Task: estimate the HSEsol result for an atomically thin sheet of vanadium trichloride (VCl<sub>3</sub>) (using the TiCl<sub>3</sub> cell parameters).
Answer: calculated band gap 2.38 eV

Task: estimate the r²SCAN with HSE06 band edges result for the Sm<sub>Ba</sub> defect in dolomite-type barium titanium borate in R-3, #148 (remark: further charges may be stable; The perfect crystal gains by a distortion that a defect or a carrier set off in another calculation, so it is probably unstable at 0 K, and these numbers are for the undistorted form).
Answer: zero phonon line (hole capture at charge 0) 3.28 eV, relaxation energy (hole capture at charge 0) 0.97 eV, mean phonon energy (hole capture at charge 0) 92 meV, classical barrier to nonradiative capture (hole capture at charge 0) 1.38 eV, emission peak if radiative (hole capture at charge 0) 2.31 eV and emission width at 300 K (hole capture at charge 0) 0.72 eV

Task: estimate the r2SCAN result for Al hopping between interstitial positions in hafnium dioxide (HfO<sub>2</sub>) in Pca2<sub>1</sub>, #29 (polar orthorhombic, charge state +1).
Answer: migration barrier (along [0 0 1]) 2.13 eV

Task: estimate the r²SCAN+rVV10 result for Hg4CdSe5 in I-4m2.
Answer: absorption of a small sphere in water (400 to 700 nm) 11 μm²/μm³ and absorption of a small sphere in water (700 to 1350 nm) 3.0 μm²/μm³

Q: What does r²SCAN+rVV10 give for LaAuSb<sub>2</sub> in P4/nmm, #129?
A: The electrons per atom (filled shells, La 5d) is 2.3, the band centre from the Fermi level (filled shells, La 5d) is -2.65 eV, the electrons per atom (filled shells, La 4f) is 0.2, the band centre from the Fermi level (filled shells, La 4f) is -1.45 eV, the electrons per atom (filled shells, Au 5d) is 9.7 and the band centre from the Fermi level (filled shells, Au 5d) is -4.66 eV.

Q: What does r²SCAN with HSE06 band edges give for the H<sub>i</sub> defect in scheelite scandium orthovanadate (in the growth regime where the defect forms most readily)?
A: The formation energy with Fermi level in mid gap is 0.25 eV.

Task: estimate the r2SCAN result for the (100) surface plane of TiTa<sub>2</sub>W<sub>2</sub>Mo<sub>4</sub> in C2/m, #12 (film thickness 6.4 Å).
Answer: surface energy 3.36 J/m2

Task: estimate the r2SCAN result for olivine-type magnesium thioaluminate.
Answer: bulk modulus 71 GPa

Q: What does HSE06 give for TiMnIrPt in Pmmm, #47 (remark: doubtful: it includes the strain energy of another functional's geometry)?
A: The energy of formation is -0.79 eV/atom.

Q: What does r2SCAN give for Ba<sub>2</sub>Pa<sub>2</sub>O<sub>7</sub> in Imma, #74?
A: The volume is 17.8 Å³/atom.

Q: What does r2SCAN give for Sc2Ga5Al in Pbam?
A: The elastic constant (C44) is 47.5 GPa, the elastic constant (C55) is 46.6 GPa and the elastic constant (C66) is 57.9 GPa.

Q: What does r²SCAN+rVV10 with HSE06 band edges give for the Sr-terminated strontium hafnate (101) (orthorhombic perovskite structure)–chromium(110) interface?
A: The electron barrier is 1.83 eV.